crystal, symmetry, case, theory, share of the lattice thermal conductivity that is tunnelling between modes at 300 K by the Boltzmann equation in a learned potential [%], share of the heat-carrying phonons' scattering that is by four-phonon collisions at 300 K by the Boltzmann equation in a learned potential [%], free path beyond which half of the heat is carried at 300 K by the Boltzmann equation in a learned potential [nm], lattice thermal conductivity along a at 300 K by the Boltzmann equation in a learned potential [W/(m K)], lattice thermal conductivity along b at 300 K by the Boltzmann equation in a learned potential [W/(m K)], lattice thermal conductivity along c at 300 K by the Boltzmann equation in a learned potential [W/(m K)]
orthorhombic RbWSbO6, Ima2, temperature: 300, "Boltzmann equation in PET-MAD, on a structure that the potential relaxed and DFT didn't", 19.00, 9.0, 3.7, 2.57, 2.05, 1.93
trigonal Li2Mg2W2O9, P-3c1, temperature: 300, "Boltzmann equation in PET-MAD, on a structure that the potential relaxed and DFT didn't", 16.69, 8.3, 12.3, 3.22, 3.22, 2.44